When Cs₂TeBr₆(111) on Ge₂Sb₂Te₅(0001) is calculated with r2SCAN+rVV10 with HSE06 band edges, the valence band discontinuity ΔE_v (positive if higher in Cs₂TeBr₆) is -1.69 eV and the conduction band discontinuity ΔE_c (positive if higher in Cs₂TeBr₆) is 0.42 eV.
We ran r2SCAN+rVV10 with HSE06 band edges on P63/mmc LiNbO2(0001) on R-3c AlF3(10-11) and found that its valence band discontinuity ΔE_v (positive if higher in LiNbO₂) is 9.36 eV and its conduction band discontinuity ΔE_c (positive if higher in LiNbO₂) is 0.98 eV.
When Pnma GeS(100) on F-43m BAs(110) is calculated with r2SCAN+rVV10 with HSE06 band edges, the valence band discontinuity ΔE_v (positive if higher in GeS) is -0.39 eV and the conduction band discontinuity ΔE_c (positive if higher in GeS) is -0.45 eV.
When P-3m1 SrZn2P2(0001) on P42/nmc HfO2(101) is calculated with r2SCAN+rVV10 with HSE06 band edges, the valence band discontinuity ΔE_v (positive if higher in SrZn₂P₂) is 3.55 eV and the conduction band discontinuity ΔE_c (positive if higher in SrZn₂P₂) is -1.31 eV.
When Nb₂O₅(001) on BaAu₂O₄(110) is calculated with r2SCAN+rVV10 with HSE06 band edges, the valence band discontinuity ΔE_v (positive if higher in Nb₂O₅) is -1.23 eV and the conduction band discontinuity ΔE_c (positive if higher in Nb₂O₅) is -0.13 eV.
We ran r2SCAN+rVV10 with HSE06 band edges on TeO₃(11-20) on CdZnTe₂(100) [zincblende (110)] and found that its valence band discontinuity ΔE_v (positive if higher in TeO₃) is -2.34 eV and its conduction band discontinuity ΔE_c (positive if higher in TeO₃) is -0.73 eV.
We ran r2SCAN+rVV10 with HSE06 band edges on F-43m CdTe(110) on F-43m AgI(110) (remark: not checked against measurements) and found that its valence band discontinuity ΔE_v (positive if higher in CdTe) is 0.33 eV and its conduction band discontinuity ΔE_c (positive if higher in CdTe) is -0.66 eV.
When C2/m Ga2O3(100) on F-43m CdS(100) is calculated with r2SCAN+rVV10 with HSE06 band edges, the valence band discontinuity ΔE_v (positive if higher in Ga₂O₃) is -1.91 eV and the conduction band discontinuity ΔE_c (positive if higher in Ga₂O₃) is 0.15 eV.
We ran r2SCAN+rVV10 with HSE06 band edges on AlSb(110) on Si(110) and found that its valence band discontinuity ΔE_v (positive if higher in AlSb) is -0.27 eV and its conduction band discontinuity ΔE_c (positive if higher in AlSb) is 0.17 eV.
When cubic CuI(110) on CuInS₂(101) is calculated with r2SCAN+rVV10 with dielectric-dependent hybrid r2SCAN band edges (remark: this method missed its lab check), the valence band discontinuity ΔE_v (positive if higher in CuI) is 0.13 eV and the conduction band discontinuity ΔE_c (positive if higher in CuI) is 1.91 eV. When the interface of CuI with CuInS2 is measured, the valence band offset is 0.1 eV (in size, core-level XPS).
We ran r2SCAN+rVV10 with HSE06 band edges on ZnGa₂S₄(100) on WO₃(001) and found that its valence band discontinuity ΔE_v (positive if higher in ZnGa₂S₄) is -0.612 eV and its conduction band discontinuity ΔE_c (positive if higher in ZnGa₂S₄) is 1.30 eV.
When I-42d SiO2(101) on P-3m1 CaMg2Sb2(10-11) is calculated with r2SCAN+rVV10 with HSE06 band edges, the valence band discontinuity ΔE_v (positive if higher in SiO₂) is -5.41 eV and the conduction band discontinuity ΔE_c (positive if higher in SiO₂) is 1.24 eV.
When AlInP₂(100) [zincblende (110)] on K₃P(0001), lattice match 2 is calculated with r2SCAN+rVV10 with HSE06 band edges, the valence band discontinuity ΔE_v (positive if higher in AlInP₂) is -0.869 eV and the conduction band discontinuity ΔE_c (positive if higher in AlInP₂) is 0.445 eV.
We ran r2SCAN+rVV10 with HSE06 band edges on NbRuSb(100) on GdInO₃(10-10) (remark: 4f levels left out) and found that its valence band discontinuity ΔE_v (positive if higher in NbRuSb) is 2.52 eV and its conduction band discontinuity ΔE_c (positive if higher in NbRuSb) is -0.03 eV.
When KLaO₂(10-14) on monoclinic BiVO₄(010) is calculated with r2SCAN+rVV10 with HSE06 band edges, the valence band discontinuity ΔE_v (positive if higher in KLaO₂) is 0.958 eV and the conduction band discontinuity ΔE_c (positive if higher in KLaO₂) is 2.95 eV.
We ran r2SCAN+rVV10 with HSE06 band edges on BaGeO₃(001) on CsF(100) and found that its valence band discontinuity ΔE_v (positive if higher in BaGeO₃) is 1.17 eV and its conduction band discontinuity ΔE_c (positive if higher in BaGeO₃) is -0.667 eV.
When NaCl(100) on Bi₂O₃(10-1) is calculated with r2SCAN+rVV10 with HSE06 band edges, the valence band discontinuity ΔE_v (positive if higher in NaCl) is -2.21 eV and the conduction band discontinuity ΔE_c (positive if higher in NaCl) is 1.42 eV.
When Si₃Ge(110) [diamond structure (100)] on InPO₄(011) is calculated with r2SCAN+rVV10 with HSE06 band edges, the valence band discontinuity ΔE_v (positive if higher in Si₃Ge) is 3.51 eV and the conduction band discontinuity ΔE_c (positive if higher in Si₃Ge) is -0.19 eV.
When BiSe₂(10-1) on PbSe(100) is calculated with r2SCAN+rVV10 with HSE06 band edges, the valence band discontinuity ΔE_v (positive if higher in BiSe₂) is -0.740 eV and the conduction band discontinuity ΔE_c (positive if higher in BiSe₂) is -0.107 eV.
We ran r2SCAN+rVV10 with HSE06 band edges on SiC(110) [F-43m] on TiNiSn(110), lattice match 2 and found that its valence band discontinuity ΔE_v (positive if higher in SiC) is -0.700 eV and its conduction band discontinuity ΔE_c (positive if higher in SiC) is 0.928 eV.
When CuInS₂(101) on hexagonal BN(0001) is calculated with r2SCAN+rVV10 with HSE06 band edges, the valence band discontinuity ΔE_v (positive if higher in CuInS₂) is 0.902 eV and the conduction band discontinuity ΔE_c (positive if higher in CuInS₂) is -3.43 eV.
When C2/c LiTa3O8(010) on I4/mmm Cs2HgO2(001) is calculated with r2SCAN+rVV10 with HSE06 band edges, the valence band discontinuity ΔE_v (positive if higher in LiTa₃O₈) is -3.77 eV and the conduction band discontinuity ΔE_c (positive if higher in LiTa₃O₈) is -2.28 eV.
When MgNb₂O₆(100) on Ca₂SiO₄(010) is calculated with r2SCAN+rVV10 with HSE06 band edges, the valence band discontinuity ΔE_v (positive if higher in MgNb₂O₆) is -0.21 eV and the conduction band discontinuity ΔE_c (positive if higher in MgNb₂O₆) is -0.96 eV.
We ran r2SCAN+rVV10 on ZnSnAs₂(110) on CdSnAs₂(110) (remark: not checked against measurements) and found that its valence band discontinuity ΔE_v (positive if higher in ZnSnAs₂) is 0.11 eV and its conduction band discontinuity ΔE_c (positive if higher in ZnSnAs₂) is 0.39 eV.
We ran r2SCAN+rVV10 with HSE06 band edges on I4/mmm K2HgO2(001) on Pm-3m K3AuO(100), fit 2 and found that its valence band discontinuity ΔE_v (positive if higher in K₂HgO₂) is -0.844 eV and its conduction band discontinuity ΔE_c (positive if higher in K₂HgO₂) is 1.04 eV.
When Sr₃P₄(110) on Ge(100) is calculated with r2SCAN+rVV10 with HSE06 band edges, the valence band discontinuity ΔE_v (positive if higher in Sr₃P₄) is -0.88 eV and the conduction band discontinuity ΔE_c (positive if higher in Sr₃P₄) is -0.05 eV.
When TiPtGe(110) on WSe₂(0001) is calculated with r2SCAN+rVV10 with HSE06 band edges, the valence band discontinuity ΔE_v (positive if higher in TiPtGe) is 0.509 eV and the conduction band discontinuity ΔE_c (positive if higher in TiPtGe) is 0.598 eV.
We ran r2SCAN+rVV10 with HSE06 band edges on LiBr(100) on RbF(100) and found that its valence band discontinuity ΔE_v (positive if higher in LiBr) is 1.59 eV and its conduction band discontinuity ΔE_c (positive if higher in LiBr) is -0.0174 eV.
We ran r2SCAN+rVV10 with HSE06 band edges on Fd-3m Si(110) on F-43m GaAs(100), fit 2 and found that its valence band discontinuity ΔE_v (positive if higher in Si) is 0.120 eV and its conduction band discontinuity ΔE_c (positive if higher in Si) is -0.0701 eV. Experiment gives the interface of Si with GaAs a valence band offset of 0.05 eV (Si's edge is the higher, photoemission) and a conduction band offset of 0.19 eV (in size, (110) face, amorphous Si on GaAs(110), photoemission).
We ran r2SCAN+rVV10 with HSE06 band edges on Pnma Bi2S3(100) on Pnma Sb2Se3(100) and found that its valence band discontinuity ΔE_v (positive if higher in Bi₂S₃) is -0.523 eV and its conduction band discontinuity ΔE_c (positive if higher in Bi₂S₃) is -0.237 eV.
When Pm-3m Ca3BiN(100) on Pnna GeAsSe(001) is calculated with r2SCAN+rVV10 with HSE06 band edges, the valence band discontinuity ΔE_v (positive if higher in Ca₃BiN) is 1.49 eV.
We ran r2SCAN+rVV10 with HSE06 band edges on Pnma LaBO3(101) on I4/mmm Ca4Sb2O(001) and found that its valence band discontinuity ΔE_v (positive if higher in LaBO₃) is -4.37 eV and its conduction band discontinuity ΔE_c (positive if higher in LaBO₃) is 1.00 eV.